With hybrid DFT (HSE06), we obtain for cobalt dititanate (CoTi2O5) (space group Cmcm) a conventional cell volume of 363.2 Å³ and a number of atoms in the cell of 32. With DFT (PBEsol), we obtain for Mo1 S4 Sn1 (space group I-4) (remark: doubtful: two programs disagree under PBEsol) a conventional cell volume (12 atoms) of 326.1 Å³ and a volume per atom of 27.17 Å³. Calculations on Cd1 S2 Zn1 (space group R3m) with PET-MAD-S 1.6 (machine-learned potential) yield a conventional cell volume (hexagonal axes) of 268.3 Å³ and a number of formula units Z of 3. Calculations on tetragonal spinel lithium zinc niobate with PET-OMAD-S (machine-learned potential) yield a conventional cell volume (28 atoms) of 307.4 Å³ and a volume per atom of 10.98 Å³. Calculations on NdHf2N3 (space group P-3m1) with DFT (r2SCAN) yield a volume of the unit cell of 78.60 Å³, a number of formula units Z of 1 and a volume per atom of 13.10 Å³. With SevenNet-0 (machine-learned potential), we obtain for SrGeF6 (space group Immm) a volume of the conventional unit cell of 304.8 Å³ and a number of atoms in the cell of 16. With r2SCAN+D3(BJ), we obtain for As1 In1 Sb2 Se2 Te4 (space group Pm) a cell volume of 289.8 Å³ and a number of atoms in the cell of 10. With PET-OMat-S (machine-learned potential), we obtain for Co5 Ir1 Ti4 V2 (space group Cm) a unit-cell volume (24 atoms) of 318.7 Å³ and a volume per atom of 13.28 Å³. With PET-OMAD-S (machine-learned potential), we obtain for L12 AuAg3 (space group Pm-3m) a cell volume V (Z = 1) of 66.60 Å³. Calculations on silver hexafluorotantalate (AgTaF6) (space group C2/m) with DFT (r2SCAN) yield a unit-cell volume of 259.7 Å³ and a number of atoms in the cell of 16. With PET-OMat-S (machine-learned potential), we obtain for Co1 Fe1 Si2 (space group C2/m) a unit cell volume of 85.04 Å³ and a number of formula units Z of 2. Calculations on Ge1 Ta1 (space group F-43m) with DFT (PBE) yield a unit cell volume of 200.1 Å³ and a number of atoms in the cell of 8. Calculations on Ca3 O5 Sr2 (space group P4/nmm) with DFT (r2SCAN) yield a unit cell volume of 1218 Å³ and a number of formula units Z of 8. Calculations on Ag1 Au1 Ga2 Zr8 (space group P422) with DFT (r2SCAN) yield a unit cell volume (12 atoms) of 249.5 Å³ and a volume per atom of 20.79 Å³. Calculations on Ca4 Pt2 Si1 (space group P4/mmm) with DFT (r2SCAN) yield a cell volume V of 173.6 Å³, a number of formula units Z of 1 and a volume per atom of 24.80 Å³. With PET-OMat-S (machine-learned potential), we obtain for Cl4 Cs2 Yb1 (space group I4/mmm) a cell volume V (Z = 2) of 490.8 Å³. With r2SCAN+rVV10, we obtain for S1 Se1 Sn1 (space group Pm) a unit-cell volume (12 atoms) of 296.6 Å³. With hybrid DFT (HSE06), we obtain for Ni5 Ta1 (space group P-62m) a cell volume V (Z = 1) of 68.79 Å³ and a volume per atom of 11.47 Å³. With r2SCAN+rVV10, we obtain for Ac1 I1 Te1 (space group P4/nmm) a unit-cell volume of 221.0 Å³, a number of formula units Z of 2 and a volume per atom of 36.83 Å³. Calculations on Ca1 Ge2 Pd2 (space group I4/mmm) with DFT (PBEsol) yield a unit cell volume (10 atoms) of 183.9 Å³. With DFT (r2SCAN), we obtain for Cl6 Co2 Rh1 (space group Pnnm) a unit-cell volume (18 atoms) of 363.2 Å³. Calculations on Os3 V3 W2 (space group Pmm2) with DFT (r2SCAN) yield a volume of the conventional unit cell (8 atoms) of 114.9 Å³. With r2SCAN+rVV10, we obtain for Rb2MnCr2Te5 (space group P3m1) a volume of the conventional unit cell of 307.2 Å³ and a number of atoms in the cell of 10. Calculations on Br3 Cd2 (space group P-3m1) with r2SCAN+rVV10 yield a unit cell volume (10 atoms) of 319.6 Å³.